First-principles data

Within r2SCAN+rVV10, the P4/nmm NdOCl(001)/P-4m2 CdZnTe2(001) [zincblende (100)] interface is found to have a work of interfacial separation of 0.19 J/m², a shortest interatomic distance across the interface of 2.85 Å and a dipole potential step across the interface of -0.28 eV.
Pd(001) on MoO3(100) was studied in r2SCAN+rVV10 (remark: this method failed a lab check: a work of adhesion's change between two substrates), where its work of separation (WoS) equals 0.88 J/m², its W_adh (upper limit 2 × metal surface energy) equals 0.88 J/m² and its contact angle equals 125 deg.
Within r2SCAN+rVV10, P4/nmm LaOF(100) on P3121 BaZnO2(01-12) is found to have a work of interfacial separation of 1.30 J/m², a shortest interatomic distance across the interface of 2.21 Å and a dipole potential step across the interface of -0.731 eV.
Within r2SCAN+rVV10, the Pm-3m YPt3(110)/F-43m AlAs(110) interface (remark: this method failed a lab check: work of separation) is found to have a work of interfacial separation of 3.11 J/m².
P6/mmm TaB2(0001) on Fm-3m CaF2(111), fit 3 was studied in r2SCAN+rVV10 (remark: this method failed a lab check: work of separation), where its work of interfacial separation equals 0.742 J/m².
the P2_1/c Ba3P14(10-1)/P-3m1 SnS2(0001) interface was studied in r2SCAN+rVV10, where its work of interfacial separation equals 0.24 J/m², its shortest interatomic distance across the interface equals 3.03 Å and its dipole potential step across the interface equals -1.52 eV.
Within r2SCAN+rVV10, the P6_3/mmc La(0001)/Fm-3m PbSe(111) interface (remark: this method failed a lab check: work of separation) is found to have a work of interfacial separation of 2.12 J/m².
the P6_3/mmc Mg(0001)/P-3m1 Ta2C(0001) interface, coincidence cell 2 was studied in r2SCAN+rVV10, where its work of interfacial separation equals 3.05 J/m², its shortest interatomic distance across the interface equals 2.95 Å and its Φ(Mg) − Φ(Ta2C) equals -1.19 eV.
the P6_3mc AlN(10-10)/R-3c AlF3(01-12) interface was studied in r2SCAN+rVV10, where its work of interfacial separation equals 1.31 J/m², its shortest interatomic distance across the interface equals 1.74 Å and its dipole potential step across the interface equals -2.42 eV.
the Im-3m W(110)/I4/mcm Mo2B(001) interface was studied in r2SCAN+rVV10, where its work of interfacial separation equals 6.31 J/m², its shortest interatomic distance across the interface equals 2.20 Å and its Φ(W) − Φ(Mo2B) equals 0.01 eV.
the R3c Ag3AsS3(11-20)/P6_3/mmc BN(0001) interface was studied in r2SCAN+rVV10, where its work of interfacial separation equals 0.30 J/m², its shortest interatomic distance across the interface equals 3.10 Å and its dipole potential step across the interface equals 0.39 eV.
Within r2SCAN+rVV10, the Fm-3m ScSb(100)/P6_3/mmc MnAs(10-10) interface is found to have a work of interfacial separation of 0.86 J/m², a shortest interatomic distance across the interface of 2.58 Å and a Φ(ScSb) − Φ(MnAs) of -0.61 eV.
the Cmcm Y3Ge4(001)/Cmc2_1 Ge2ON2(100) interface was studied in r2SCAN+rVV10 (remark: this method failed a lab check: work of separation), where its work of interfacial separation equals 3.16 J/m².
Within r2SCAN+rVV10, Pnma Cr3C(011) on I-42m Cu2HgGeS4(110) (remark: this method failed a lab check: work of separation) is found to have a work of interfacial separation of 2.69 J/m².
Within r2SCAN+rVV10, P63/mmc Ti(0001) on P-3m1 Pr2O3(0001) (remark: this method failed a lab check: work of separation) is found to have a work of interfacial separation of 2.33 J/m².
the P6_3/mmc K3Sb(0001)/F-43m BeS(111)B interface was studied in r2SCAN+rVV10, where its work of interfacial separation equals 1.15 J/m², its shortest interatomic distance across the interface equals 2.40 Å and its dipole potential step across the interface equals -2.27 eV.
I-42d CuGaS2(110) on Fd-3m Si(110) was studied in r2SCAN+rVV10, where its work of separation (WoS) equals 2.15 J/m² and its shortest interatomic distance across the interface equals 2.23 Å.
Within r2SCAN+rVV10, the I4/m Ti4O5(101)/Cmc2_1 K2Se3(110) interface (remark: this method failed a lab check: work of separation) is found to have a work of interfacial separation of 3.05 J/m².
the Pm-3m PrHg(111)/P6_3/mmc Ho(0001) interface was studied in r2SCAN+rVV10, where its work of interfacial separation equals 2.09 J/m², its shortest interatomic distance across the interface equals 2.87 Å and its Φ(PrHg) − Φ(Ho) equals 0.32 eV.
the P4_2/mnm GeO2(101)/Cmcm InPO4(010) interface was studied in r2SCAN+rVV10, where its work of interfacial separation equals 0.868 J/m², its shortest interatomic distance across the interface equals 1.63 Å and its dipole potential step across the interface equals -1.66 eV.
Within r2SCAN+rVV10, Fm-3m Cs2ZrCl6(111) on P63mc InN(0001)A is found to have a work of interfacial separation of 0.835 J/m² and a shortest interatomic distance across the interface of 2.84 Å.
Within r2SCAN+rVV10, the I4_1/amd ScPO4(110)/R-3 MgTiO3(01-12) interface is found to have a work of interfacial separation of 0.78 J/m², a shortest interatomic distance across the interface of 2.02 Å and a dipole potential step across the interface of 1.09 eV.
Within r2SCAN+rVV10, Ir(111) on GaN(11−20) (remark: this method failed its lab check) is found to have a work of separation (WoS) of 2.31 J/m², a W_adh (upper limit 2 × metal surface energy) of 2.31 J/m² and a contact angle of 102 deg.
Within r2SCAN+rVV10, the Fm-3m Li3Sb(111)/Fm-3m Mg2Ge(111) interface is found to have a work of interfacial separation of 1.25 J/m², a shortest interatomic distance across the interface of 2.68 Å and a dipole potential step across the interface of -0.418 eV.